Calculated properties

According to r²SCAN+rVV10, NbNi2Te2Se (space group P21/m) (remark: metallic, and in good metals electrons carry most of the heat) has a Pugh ratio (K/G) of 1.84, a longitudinal speed of sound of 3.06 km/s, a shear sound velocity of 1.72 km/s, a Debye-averaged speed of sound of 1.91 km/s, a Debye temperature θD of 205 K and an amorphous limit of the lattice thermal conductivity of 0.47 W/mK. At the r2SCAN level, La5RuAg4 (space group P4/mmm) (remark: metallic, and in good metals electrons carry most of the heat) shows a Pugh ratio (K/G) of 4.85, a longitudinal speed of sound of 3.09 km/s, a shear sound velocity of 1.24 km/s, a Debye-averaged speed of sound of 1.41 km/s, a Debye temperature θD of 140 K and an amorphous limit of the lattice thermal conductivity of 0.35 W/mK. According to r2SCAN, GaLa2Sn2 (space group C2/m, No. 12) (remark: metallic, and in good metals electrons carry most of the heat) has a Pugh ratio (K/G) of 1.72, a longitudinal speed of sound of 3.90 km/s, a shear sound velocity of 2.23 km/s, a Debye-averaged speed of sound of 2.48 km/s, a Debye temperature θD of 239 K and an amorphous limit of the lattice thermal conductivity of 0.49 W/mK. According to r2SCAN, GeIr3Y4 (space group Pmm2, No. 25) (remark: metallic, and in good metals electrons carry most of the heat) has a Pugh ratio (K/G) of 3.37, a longitudinal speed of sound of 3.92 km/s, a shear sound velocity of 1.81 km/s, a Debye-averaged speed of sound of 2.04 km/s, a Debye temperature θD of 217 K and an amorphous limit of the lattice thermal conductivity of 0.54 W/mK. At the r2SCAN level, ximengite (BiO4P) shows a Pugh ratio (K/G) of 1.53, a longitudinal speed of sound of 4.68 km/s, a shear sound velocity of 2.77 km/s, a Debye-averaged speed of sound of 3.07 km/s, a Debye temperature θD of 368 K and an amorphous limit of the lattice thermal conductivity of 0.92 W/mK. At the r2SCAN level, N6Sc5V (space group C2/m, No. 12) shows a Pugh ratio (K/G) of 1.38, a longitudinal speed of sound of 9.57 km/s, a shear sound velocity of 5.81 km/s, a Debye-averaged speed of sound of 6.42 km/s, a Debye temperature θD of 862 K and an amorphous limit of the lattice thermal conductivity of 2.4 W/mK. According to r2SCAN, InRhRuTi (space group F-43m, No. 216) (remark: metallic, and in good metals electrons carry most of the heat) has a Pugh ratio (K/G) of 2.10, a longitudinal speed of sound of 5.84 km/s, a shear sound velocity of 3.15 km/s, a Debye-averaged speed of sound of 3.52 km/s, a Debye temperature θD of 421 K and an amorphous limit of the lattice thermal conductivity of 1.1 W/mK. At the r2SCAN level, PdSnU (space group P63/mmc, No. 194) (remark: metallic, and in good metals electrons carry most of the heat) shows a Pugh ratio (K/G) of 2.06, a longitudinal speed of sound of 3.85 km/s, a shear sound velocity of 2.09 km/s, a Debye-averaged speed of sound of 2.33 km/s, a Debye temperature θD of 252 K and an amorphous limit of the lattice thermal conductivity of 0.59 W/mK. According to r2SCAN, Ag2Ba2NiO2Se2 (space group I4/mmm, No. 139) has a Pugh ratio (K/G) of 1.91, a longitudinal speed of sound of 4.13 km/s, a shear sound velocity of 2.30 km/s, a Debye-averaged speed of sound of 2.56 km/s, a Debye temperature θD of 281 K and an amorphous limit of the lattice thermal conductivity of 0.66 W/mK. At the r2SCAN level, Ge2IrSr (space group Cmcm, No. 63) (remark: metallic, and in good metals electrons carry most of the heat) shows a Pugh ratio (K/G) of 2.82, a longitudinal speed of sound of 4.04 km/s, a shear sound velocity of 1.98 km/s, a Debye-averaged speed of sound of 2.23 km/s, a Debye temperature θD of 239 K and an amorphous limit of the lattice thermal conductivity of 0.58 W/mK. According to r2SCAN, Au3YZn2 (space group P63/mmc, No. 194) (remark: metallic, and in good metals electrons carry most of the heat) has a Pugh ratio (K/G) of 3.61, a longitudinal speed of sound of 3.54 km/s, a shear sound velocity of 1.59 km/s, a Debye-averaged speed of sound of 1.79 km/s, a Debye temperature θD of 202 K and an amorphous limit of the lattice thermal conductivity of 0.53 W/mK. According to r2SCAN, Ti3C2Sb (space group P63/mmc) (remark: metallic, and in good metals electrons carry most of the heat) has a Pugh ratio (K/G) of 1.74, a longitudinal speed of sound of 7.04 km/s, a shear sound velocity of 4.01 km/s, a Debye-averaged speed of sound of 4.46 km/s, a Debye temperature θD of 561 K and an amorphous limit of the lattice thermal conductivity of 1.5 W/mK.